First-principles data

HSE predicts that a defect pair of the O interstitial and substitutional Ge on the Si site (O$_{\mathrm{i}}$–Ge$_{\mathrm{Si}}$) in 4H-carborundum has a binding energy (positive if they attract) (Ge_Si(0) + O_i(+1) → Ge_Si–O_i(+1)) of -0.22 eV, a binding energy (positive if they attract) (Ge_Si(0) + O_i(0) → Ge_Si–O_i(0)) of -0.11 eV and a binding energy (positive if they attract) (Ge_Si(0) + O_i(-2) → Ge_Si–O_i(-2)) of -0.12 eV.

HSE predicts that a defect pair of the H interstitial and substitutional Nb on the W site (H$_{\mathrm{i}}$–Nb$_{\mathrm{W}}$) in tungstenite (tungsten(IV) sulfide) in P6$_3$/mmc, hexagonal has a binding energy (positive if they attract) (Fermi level at the valence band's top) of 0.80 eV, a binding energy (positive if they attract) (Fermi level at mid-gap) of 0.80 eV and a binding energy (positive if they attract) (between neutral defects) of 1.82 eV.